According to r²SCAN+U, cubic BaFeO3 has a magnetic moment on the iron atom of 3.60 μ_B and a magnetic moment on the oxygen atom of 0.03 μ_B.
At the r²SCAN+rVV10 level, K2U2PuTe6 (#12) shows a magnetic moment on the uranium atom of 2.46 μ_B and a magnetic moment on the plutonium atom of 4.97 μ_B.